First-principles data

Within DFT (r2SCAN), AlMnLi₂H₆ (space group P3̄m1) is found to have a conventional cell volume (Z = 1) of 89.50 Å³.
Within DFT (PBEsol), SnMgO₂ (space group P4/mmm) is found to have a conventional cell volume of 53.47 Å³ and a number of atoms in the cell of 4.